Crystal & Space group & System & Theory & Remark & Result & observed \\
\hline
actinium iridium hydride (AcIrH$_{4}$) & C2/c, monoclinic & - & r2SCAN meta-GGA & - & incompressibility 73 GPa & - \\
tantalum ruthenium germanide (Ta$_{5}$Ru$_{6}$Ge) & Immm, orthorhombic & - & r2SCAN meta-GGA & metallic, and in good metals electrons carry most of the heat & K/G 2.81; longitudinal wave velocity 5.25 km/s; shear sound velocity 2.58 km/s; average sound velocity 2.90 km/s; characteristic Debye temperature Θ 347 K; minimal lattice thermal conductivity (k$_{min}$) 0.94 W/(m K) & - \\
Lu$_{2}$O$_{3}$(100) with a cubic TaN(100) overlayer & - & - & r2SCAN+rVV10 with HSE06 band edges & this method failed a lab check: a barrier's change between two metals on one substrate & Φ$_{Bn}$ 1.68 eV; Φ$_{Bp}$ 4.03 eV & - \\
CsSCN & Pnma, orthorhombic & (100) facet, top layer S, then CsC, from the bulk band edges & r2SCAN+rVV10 & - & surface electron affinity 1.17 eV & - \\
CrTeI & P21/m & - & r2SCAN+rVV10 & - & magnetic moment 0.00 μB per atom & - \\
intermetallic VPt$_{7}$ & I4/mmm, tetragonal & - & r2SCAN meta-GGA & metallic, and in good metals electrons carry most of the heat & K/G 3.00; longitudinal wave velocity 4.38 km/s; shear sound velocity 2.10 km/s; average sound velocity 2.36 km/s; characteristic Debye temperature Θ 285 K; minimal lattice thermal conductivity (k$_{min}$) 0.78 W/(m K) & - \\
BaN$_{2}$H$_{4}$ & I4$_{1}$/amd, tetragonal & - & r2SCAN meta-GGA & - & energy above hull (E$_{hull}$) 16 meV per atom; energy of cohesion 3.59 eV per atom; ρ$_{calc}$ 2.78 g/cc & BaN2H4 (Cc): density 3.38 g/cm³ (pycnometry) \\
PbSn3Te4 & Cmmm & (110) surface, ending in half a plane of PbSn over 2 Te, from the bulk band edges & HSE06 hybrid DFT & - & valence band maximum below the vacuum level 3.60 eV & - \\
magnesium zinc nitride (Mg$_{2}$ZnN$_{2}$) & I4/mmm, tetragonal & O$_{\mathrm{N}}$ center, equilibrated with the crystal's decomposition phases & r2SCAN with HSE06 band edges & further charges may be stable & ΔE$_{f}$(q = 0) with the Fermi energy at the VBM 1.09 eV & - \\
palladium gold arsenide (Pd$_{2}$AuAs) & Cmcm, orthorhombic & - & HSE06 hybrid DFT & - & computed band gap including spin-orbit coupling 0.00 eV & - \\
ordered Ga$_{0.5}$Al$_{0.5}$As$_{0.5}$P$_{0.25}$Sb$_{0.25}$ & P2, monoclinic & - & DFT-LDA & doubtful: it includes the strain energy of another functional's geometry & E$_{form}$ -0.31 eV per atom & - \\
Sr5Cu2O8 & I4/mmm & (211) surface & r2SCAN+U & - & surface formation energy 1.07 J m⁻² & - \\